First-principles data

According to r2SCAN meta-GGA, a (100)-oriented surface of CaBeSi₂N₄ (I-4) has a surface ionisation energy of 3.5 eV. At the HSE06 hybrid DFT level, the (101) surface of SrBr2·H2O (Pnma) (ending in H over Br, O and H, from the bulk band edges) shows a surface ionisation energy of 6.6 eV. According to r2SCAN meta-GGA, a (001)-oriented surface of RbCuCl₃ (rubidium copper trichloride) (C2/c) (outermost layer Cl, subsurface Cu, from the bulk band edges) has a surface ionisation energy of 7.4 eV. According to r2SCAN+rVV10, the (110) surface of Ag3InGa2Se6 (I-4) (ending in Se over Ag3Ga3Se4, from the bulk band edges) has a surface ionisation energy of 5.7 eV. At the HSE06 hybrid DFT level, a (011)-oriented surface of CdAsP (I2₁2₁2₁) (outermost layer a half layer of Cd, subsurface As, from the bulk band edges) shows a surface ionisation energy of 4.4 eV. According to r2SCAN meta-GGA, a (001)-oriented surface of ruarsite (RuAsS) (P2₁/c) (outermost layer As, subsurface S, from the bulk band edges) has a surface ionisation energy of 5.4 eV. At the HSE06 hybrid DFT level, a (01-12)-oriented surface of Zn₂SeS (P3m1) (outermost layer a half layer of Zn, subsurface Se, from the bulk band edges) shows a surface ionisation energy of 6.4 eV. According to DFT (PBEsol), a (010)-oriented surface of Ba₂CN₂I₂ (C2/m) (11.9 Å film) has a surface ionisation energy of 4.9 eV. According to r2SCAN+U, a (010)-oriented surface of BaFe₃(PO₄)₃ (Imma) (outermost layer a half layer of O, subsurface a half layer of BaPO₂, a half layer of O and FeO₂, from the bulk band edges) has a surface ionisation energy of 5.8 eV. At the r2SCAN meta-GGA level, a (110)-oriented surface of KSr₂Si₄O₁₀F (P-1) shows a surface ionisation energy of 4.8 eV. According to HSE06 hybrid DFT, the (31-1) surface of Pb2(SO4)F2 (C2/c) (ending in PbO3F over S, from the bulk band edges) has a surface ionisation energy of 6.9 eV. At the r2SCAN+D3(BJ) level, a freestanding sheet of CuC₄N₂H₄Cl₂ (C2/m) (1 layer) shows a surface ionisation energy of 5.9 eV. At the HSE06 hybrid DFT level, a (01-12)-oriented surface of Sr₂Zr₇O₁₆ (R-3) (outermost layer O, subsurface O, O, Zr and Sr, from the bulk band edges) shows a surface ionisation energy of 7.9 eV. At the r2SCAN+rVV10 level, a (001)-oriented surface of Ba₅Sb₃F (I4/mcm) (outermost layer a half layer of SbF, subsurface 2 Ba, from the bulk band edges) shows a surface ionisation energy of 3.7 eV. At the HSE06 hybrid DFT level, the (110) surface of La3MoO7 (Cmcm) (ending in half a plane of O over 3 O, from the bulk band edges) shows a surface ionisation energy of 4.8 eV. At the HSE06 hybrid DFT level, a (100)-oriented surface of Hg₅SeTe₄ (I-4) (5.1 Å film) shows a surface ionisation energy of 5.8 eV.